Computed values

Within PET-OMAD-S (machine-learned potential), Au2Bi (Fd-3m) is found to have a lowest optical phonon at the zone centre (negative if imaginary) of 13.10 cm⁻¹, a mean linear thermal expansion coefficient at 300 K of 19.17 10⁻⁶/K, a mean Grüneisen parameter at 300 K of 3.512, a heat capacity at constant pressure at 300 K of 78.39 J/(mol K) and an entropy at 298.15 K of 167.91 J/(mol K).
Heusler ScPd2Sn (No. 225) was studied in DFT (PBEsol), where its lowest optical phonon at the zone centre (negative if imaginary) equals 79.89 cm⁻¹, its mean linear thermal expansion coefficient at 300 K equals 15.10 10⁻⁶/K, its mean Grüneisen parameter at 300 K equals 2.727, its heat capacity at constant pressure at 300 K equals 101.08 J/(mol K) and its entropy at 298.15 K equals 167.04 J/(mol K).
alpha-Ta2C (P-3m1) (at 9 GPa) was studied in PET-OMAD-S (machine-learned potential), where its lowest optical phonon at the zone centre (negative if imaginary) equals 124.1 cm⁻¹, its mean linear thermal expansion coefficient at 300 K equals 4.969 10⁻⁶/K, its thermal expansion coefficient across the c axis at 300 K equals 5.408 10⁻⁶/K, its thermal expansion coefficient along the c axis at 300 K equals 4.090 10⁻⁶/K, its mean Grüneisen parameter at 300 K equals 1.657 and its heat capacity at constant pressure at 300 K equals 58.65 J/(mol K). Experimentally, Ta2C (P-3m1) at ambient pressure has a linear thermal expansion coefficient of 7.8 10⁻⁶/K and a heat capacity of 14.6 cal/(mol K).
MgZn2-type BaMg2 was studied in DFT (PBEsol), where its lowest optical phonon at the zone centre (negative if imaginary) equals 49.05 cm⁻¹, its mean linear thermal expansion coefficient at 300 K equals 23.12 10⁻⁶/K, its mean Grüneisen parameter at 300 K equals 1.267, its heat capacity at constant pressure at 300 K equals 76.17 J/(mol K) and its entropy at 298.15 K equals 126.36 J/(mol K).
Within DFT (PBEsol), delafossite CuScO2 (R-3m) is found to have a lowest optical phonon at the zone centre (negative if imaginary) of 134.7 cm⁻¹, a mean linear thermal expansion coefficient at 300 K of 2.953 10⁻⁶/K, a thermal expansion coefficient across the c axis at 300 K of 5.737 10⁻⁶/K, a thermal expansion coefficient along the c axis at 300 K of -2.614 10⁻⁶/K, a mean Grüneisen parameter at 300 K of 0.480 and a heat capacity at constant pressure at 300 K of 78.76 J/(mol K).
Within PET-OMAD-S (machine-learned potential), MgZn2Te3 (No. 119) is found to have a lowest optical phonon at the zone centre (negative if imaginary) of 47.87 cm⁻¹, a mean linear thermal expansion coefficient at 300 K of 9.283 10⁻⁶/K, a mean Grüneisen parameter at 300 K of 0.908, a heat capacity at constant pressure at 300 K of 144.18 J/(mol K) and an entropy at 298.15 K of 242.64 J/(mol K).
Within PET-OMAD-S (machine-learned potential), ordered In0.75Ga0.25Sb (No. 215) is found to have a lowest optical phonon at the zone centre (negative if imaginary) of 41.37 cm⁻¹, a mean linear thermal expansion coefficient at 300 K of 6.699 10⁻⁶/K, a mean Grüneisen parameter at 300 K of 0.709, a heat capacity at constant pressure at 300 K of 48.42 J/(mol K) and an entropy at 298.15 K of 86.10 J/(mol K).
Within DFT (PBEsol), alpha-MoB2 (P6/mmm) (at 10 GPa) is found to have a lowest optical phonon at the zone centre (negative if imaginary) of 317.4 cm⁻¹, a mean linear thermal expansion coefficient at 300 K of 9.359 10⁻⁶/K, a mean Grüneisen parameter at 300 K of 3.057, a heat capacity at constant pressure at 300 K of 51.18 J/(mol K) and an entropy at 298.15 K of 51.72 J/(mol K). Measurements on MoB2 (AlB2 type, P6/mmm) at ambient pressure find a linear thermal expansion coefficient of 7.7 10⁻⁶/K.
LiIrAl2 (No. 225) was studied in PET-OMAD-S (machine-learned potential), where its lowest optical phonon at the zone centre (negative if imaginary) equals 204.1 cm⁻¹, its mean linear thermal expansion coefficient at 300 K equals 10.83 10⁻⁶/K, its mean Grüneisen parameter at 300 K equals 1.595, its heat capacity at constant pressure at 300 K equals 87.40 J/(mol K) and its entropy at 298.15 K equals 99.32 J/(mol K).
Within DFT (PBEsol), Os (P63/mmc) (at 6 GPa) is found to have a lowest optical phonon at the zone centre (negative if imaginary) of 171.9 cm⁻¹, a mean linear thermal expansion coefficient at 300 K of 4.352 10⁻⁶/K, a thermal expansion coefficient across the c axis at 300 K of 3.872 10⁻⁶/K, a thermal expansion coefficient along the c axis at 300 K of 5.310 10⁻⁶/K, a mean Grüneisen parameter at 300 K of 2.087 and a heat capacity at constant pressure at 300 K of 24.09 J/(mol K). In experiments on Os (P63/mmc) at ambient pressure, the linear thermal expansion coefficient is 5 10⁻⁶/K (273 to 373 K) and the heat capacity is 24.7 J/(mol K) (300 K). In experiments on Os (close-packed, P63/mmc) at ambient pressure, the Grüneisen parameter is 2. In experiments on Os (hcp, P63/mmc) at ambient pressure, the linear thermal expansion coefficient is 4.9 10⁻⁶/K (in the basal plane). In experiments on Os (hexagonal, P63/mmc) at ambient pressure, the linear thermal expansion coefficient is 5.8 10⁻⁶/K (along c, 298 K).
Within DFT (PBEsol), Al3PN2 (No. 156) is found to have a lowest optical phonon at the zone centre (negative if imaginary) of 113.8 cm⁻¹, a mean linear thermal expansion coefficient at 300 K of 2.818 10⁻⁶/K, a mean Grüneisen parameter at 300 K of 0.461, a heat capacity at constant pressure at 300 K of 108.66 J/(mol K) and an entropy at 298.15 K of 90.72 J/(mol K).
Within PET-OMAD-S (machine-learned potential), silicon carbide (SiC) (No. 187) is found to have a lowest optical phonon at the zone centre (negative if imaginary) of 124.5 cm⁻¹, a mean linear thermal expansion coefficient at 300 K of 3.557 10⁻⁶/K, a thermal expansion coefficient across the c axis at 300 K of 3.056 10⁻⁶/K, a thermal expansion coefficient along the c axis at 300 K of 4.560 10⁻⁶/K, a mean Grüneisen parameter at 300 K of 0.926 and a heat capacity at constant pressure at 300 K of 28.92 J/(mol K). In experiments on SiC (6H, P63mc), the linear thermal expansion coefficient is 4.2 10⁻⁶/K (in the basal plane). In experiments on SiC (phase not stated), the linear thermal expansion coefficient is 4 10⁻⁶/K (filament), the Grüneisen parameter is 0.76 (high-temperature value, thermal expansion) and the heat capacity is 26.6 J/(mol K) (ceramic, 298 K, direct-sintered, density 3.15 g/cm3). In experiments on SiC (α, hexagonal, P63mc), the linear thermal expansion coefficient is 4.8 10⁻⁶/K (single crystal, along c, 293 to 1073 K).
Within PET-OMAD-S (machine-learned potential), HfAu2In (No. 225) is found to have a lowest optical phonon at the zone centre (negative if imaginary) of 85.52 cm⁻¹, a mean linear thermal expansion coefficient at 300 K of 13.65 10⁻⁶/K, a mean Grüneisen parameter at 300 K of 2.590, a heat capacity at constant pressure at 300 K of 101.12 J/(mol K) and an entropy at 298.15 K of 196.04 J/(mol K).
Within DFT (PBEsol), Al3NP2 (No. 156) is found to have a lowest optical phonon at the zone centre (negative if imaginary) of 86.77 cm⁻¹, a mean linear thermal expansion coefficient at 300 K of 5.982 10⁻⁶/K, a thermal expansion coefficient across the c axis at 300 K of 9.678 10⁻⁶/K, a mean Grüneisen parameter at 300 K of 0.934, a heat capacity at constant pressure at 300 K of 119.16 J/(mol K) and an entropy at 298.15 K of 118.14 J/(mol K).
Within DFT (PBEsol), 2H-CuGaO2 (P63/mmc) is found to have a lowest optical phonon at the zone centre (negative if imaginary) of 51.62 cm⁻¹, a mean linear thermal expansion coefficient at 300 K of 6.675 10⁻⁶/K, a thermal expansion coefficient across the c axis at 300 K of 9.263 10⁻⁶/K, a mean Grüneisen parameter at 300 K of 1.089, a heat capacity at constant pressure at 300 K of 77.92 J/(mol K) and an entropy at 298.15 K of 83.96 J/(mol K). Measurements on CuGaO2 (R-3m) find a standard entropy of 83.3 J/(mol K) (298 K).
In2NP (No. 160) was studied in PET-OMAD-S (machine-learned potential), where its lowest optical phonon at the zone centre (negative if imaginary) equals 62.98 cm⁻¹, its mean linear thermal expansion coefficient at 300 K equals 4.663 10⁻⁶/K, its thermal expansion coefficient across the c axis at 300 K equals 7.362 10⁻⁶/K, its thermal expansion coefficient along the c axis at 300 K equals -0.734 10⁻⁶/K, its mean Grüneisen parameter at 300 K equals 0.671 and its heat capacity at constant pressure at 300 K equals 86.44 J/(mol K).
Within PET-OMAD-S (machine-learned potential), potassium lanthanum sulfide (KLaS2) (No. 166) is found to have a lowest optical phonon at the zone centre (negative if imaginary) of 91.13 cm⁻¹, a mean linear thermal expansion coefficient at 300 K of 3.763 10⁻⁶/K, a mean Grüneisen parameter at 300 K of 0.295, a heat capacity at constant pressure at 300 K of 95.72 J/(mol K) and an entropy at 298.15 K of 149.60 J/(mol K).
Within PET-OMAD-S (machine-learned potential), MgCuSn (F-43m) is found to have a lowest optical phonon at the zone centre (negative if imaginary) of 160.8 cm⁻¹, a mean linear thermal expansion coefficient at 300 K of 17.40 10⁻⁶/K, a mean Grüneisen parameter at 300 K of 1.737, a heat capacity at constant pressure at 300 K of 72.96 J/(mol K) and an entropy at 298.15 K of 104.64 J/(mol K).
L12 PdCu3 was studied in PET-OMAD-S (machine-learned potential), where its lowest optical phonon at the zone centre (negative if imaginary) equals 147.2 cm⁻¹, its mean linear thermal expansion coefficient at 300 K equals 13.92 10⁻⁶/K, its mean Grüneisen parameter at 300 K equals 2.143, its heat capacity at constant pressure at 300 K equals 97.04 J/(mol K) and its entropy at 298.15 K equals 133.28 J/(mol K).
Within DFT (PBEsol), antiperovskite Sc3InC (No. 221) is found to have a lowest optical phonon at the zone centre (negative if imaginary) of 140.6 cm⁻¹, a mean linear thermal expansion coefficient at 300 K of 7.959 10⁻⁶/K, a mean Grüneisen parameter at 300 K of 1.271, a heat capacity at constant pressure at 300 K of 110.25 J/(mol K) and an entropy at 298.15 K of 131.00 J/(mol K).
Ga2AlSb3 (I-4m2) was studied in PET-OMAD-S (machine-learned potential), where its lowest optical phonon at the zone centre (negative if imaginary) equals 54.15 cm⁻¹, its mean linear thermal expansion coefficient at 300 K equals 6.462 10⁻⁶/K, its mean Grüneisen parameter at 300 K equals 0.690, its heat capacity at constant pressure at 300 K equals 141.42 J/(mol K) and its entropy at 298.15 K equals 222.78 J/(mol K).
calcium digermanide (CaGe2) (No. 164) was studied in PET-OMAD-S (machine-learned potential), where its lowest optical phonon at the zone centre (negative if imaginary) equals 155.1 cm⁻¹, its mean linear thermal expansion coefficient at 300 K equals 13.91 10⁻⁶/K, its thermal expansion coefficient across the c axis at 300 K equals 17.30 10⁻⁶/K, its thermal expansion coefficient along the c axis at 300 K equals 7.119 10⁻⁶/K, its mean Grüneisen parameter at 300 K equals 1.192 and its heat capacity at constant pressure at 300 K equals 72.27 J/(mol K).
Within PET-OMAD-S (machine-learned potential), disodium oxide (Na2O) (No. 225) is found to have a lowest optical phonon at the zone centre (negative if imaginary) of 237.7 cm⁻¹, a mean linear thermal expansion coefficient at 300 K of 26.25 10⁻⁶/K, a mean Grüneisen parameter at 300 K of 1.426, a heat capacity at constant pressure at 300 K of 69.45 J/(mol K) and an entropy at 298.15 K of 77.07 J/(mol K). Experimentally, Na2O (Fm-3m) has a heat capacity of 69.1 J/(mol K) (298 K) and a standard entropy of 72.8 J/(mol K) (298 K).
B3AlP4 (No. 156) was studied in DFT (PBEsol), where its lowest optical phonon at the zone centre (negative if imaginary) equals 93.67 cm⁻¹, its mean linear thermal expansion coefficient at 300 K equals 0.793 10⁻⁶/K, its mean Grüneisen parameter at 300 K equals 0.141, its heat capacity at constant pressure at 300 K equals 135.52 J/(mol K) and its entropy at 298.15 K equals 121.52 J/(mol K).
Ga2AlP2Sb (No. 156) was studied in PET-OMAD-S (machine-learned potential), where its lowest optical phonon at the zone centre (negative if imaginary) equals 52.72 cm⁻¹, its mean linear thermal expansion coefficient at 300 K equals 3.557 10⁻⁶/K, its thermal expansion coefficient across the c axis at 300 K equals 6.128 10⁻⁶/K, its thermal expansion coefficient along the c axis at 300 K equals -1.585 10⁻⁶/K, its mean Grüneisen parameter at 300 K equals 0.446 and its heat capacity at constant pressure at 300 K equals 134.10 J/(mol K).
Within DFT (PBEsol), PdGa (No. 198) is found to have a lowest optical phonon at the zone centre (negative if imaginary) of 99.55 cm⁻¹, a mean linear thermal expansion coefficient at 300 K of 12.96 10⁻⁶/K, a mean Grüneisen parameter at 300 K of 2.228, a heat capacity at constant pressure at 300 K of 49.28 J/(mol K) and an entropy at 298.15 K of 71.50 J/(mol K).
Within PET-OMAD-S (machine-learned potential), hexagonal close-packed elemental silver (Ag) is found to have a lowest optical phonon at the zone centre (negative if imaginary) of 75.74 cm⁻¹, a mean linear thermal expansion coefficient at 300 K of 12.46 10⁻⁶/K, a thermal expansion coefficient across the c axis at 300 K of 42.13 10⁻⁶/K, a thermal expansion coefficient along the c axis at 300 K of -46.87 10⁻⁶/K, a mean Grüneisen parameter at 300 K of 1.771 and a heat capacity at constant pressure at 300 K of 24.77 J/(mol K). In experiments on Ag (Fm-3m), the linear thermal expansion coefficient is 19.6 10⁻⁶/K (298 to 373 K) and the linear thermal expansion coefficient is 19.3 10⁻⁶/K (273 to 373 K). In experiments on Ag (fcc, Fm-3m), the linear thermal expansion coefficient is 18.9 10⁻⁶/K, the Grüneisen parameter is 2.4 (298 K, from expansion, compressibility and heat capacity) and the heat capacity is 25.351 J/(mol K) (298 K).
alpha-quartz beryllium fluoride (BeF2) (No. 152) was studied in DFT (PBEsol), where its lowest optical phonon at the zone centre (negative if imaginary) equals 84.06 cm⁻¹, its mean linear thermal expansion coefficient at 300 K equals 33.86 10⁻⁶/K, its thermal expansion coefficient across the c axis at 300 K equals 33.75 10⁻⁶/K, its thermal expansion coefficient along the c axis at 300 K equals 34.09 10⁻⁶/K, its mean Grüneisen parameter at 300 K equals 0.667 and its heat capacity at constant pressure at 300 K equals 51.45 J/(mol K). Experimentally, it has a heat capacity of 51.84 J/(mol K) (quartz type, 298 K). Experimentally, BeF2 (amorphous) has a linear thermal expansion coefficient of 6.8 10⁻⁶/K (300 to 500 K, glass, below Tg). Experimentally, BeF2 (amorphous, vitreous) has a linear thermal expansion coefficient of 6.8 10⁻⁶/K (293 to 473 K).
Ru2Pt (No. 164) was studied in PET-OMAD-S (machine-learned potential), where its lowest optical phonon at the zone centre (negative if imaginary) equals 83.37 cm⁻¹, its mean linear thermal expansion coefficient at 300 K equals 7.310 10⁻⁶/K, its thermal expansion coefficient across the c axis at 300 K equals 8.204 10⁻⁶/K, its thermal expansion coefficient along the c axis at 300 K equals 5.524 10⁻⁶/K, its mean Grüneisen parameter at 300 K equals 2.304 and its heat capacity at constant pressure at 300 K equals 71.73 J/(mol K).
Within DFT (PBEsol), anti-CdCl2-type caesium oxide (Cs2O) (No. 166) (at a pressure of 1.5 GPa) is found to have a lowest optical phonon at the zone centre (negative if imaginary) of 58.24 cm⁻¹, a mean linear thermal expansion coefficient at 300 K of 24.23 10⁻⁶/K, a thermal expansion coefficient across the c axis at 300 K of 40.07 10⁻⁶/K, a mean Grüneisen parameter at 300 K of 1.107, a heat capacity at constant pressure at 300 K of 73.77 J/(mol K) and an entropy at 298.15 K of 137.73 J/(mol K). In the lab, Cs2O (R-3m) at ambient pressure shows a heat capacity of 76 J/(mol K) (298 K) and a standard entropy of 146.86 J/(mol K) (298 K).
Within PET-OMAD-S (machine-learned potential), Ga3P2Sb (No. 156) is found to have a lowest optical phonon at the zone centre (negative if imaginary) of 50.42 cm⁻¹, a mean linear thermal expansion coefficient at 300 K of 4.241 10⁻⁶/K, a thermal expansion coefficient across the c axis at 300 K of 5.629 10⁻⁶/K, a thermal expansion coefficient along the c axis at 300 K of 1.464 10⁻⁶/K, a mean Grüneisen parameter at 300 K of 0.505 and a heat capacity at constant pressure at 300 K of 136.50 J/(mol K).
Within DFT (PBEsol), Ta2MoN3 (No. 187) is found to have a lowest optical phonon at the zone centre (negative if imaginary) of 120.9 cm⁻¹, a mean linear thermal expansion coefficient at 300 K of 5.020 10⁻⁶/K, a thermal expansion coefficient across the c axis at 300 K of 4.176 10⁻⁶/K, a thermal expansion coefficient along the c axis at 300 K of 6.707 10⁻⁶/K, a mean Grüneisen parameter at 300 K of 1.777 and a heat capacity at constant pressure at 300 K of 116.82 J/(mol K).